Calculated properties

Calculations on Co₂IrRu₂ [Cm] with PBEsol+DMFT yield an electronic specific heat coefficient of 28.455 mJ/(mol K²). With PBEsol+DMFT, we obtain for SnNb₂Ti [Ama2] an electronic specific heat coefficient of 20.404 mJ/(mol K²). Calculations on a (010) film of Co2Ni3As2 (about 11 Å thick (on the ordered crystal's own axes)) with PBEsol+DMFT yield an electronic specific heat coefficient of 48.867 mJ/(mol K²). Calculations on the (100) surface of NbNi2Al5 [I4/mmm] (3.9 Å film) with PBEsol+DMFT yield an electronic specific heat coefficient of 12.352 mJ/(mol K²).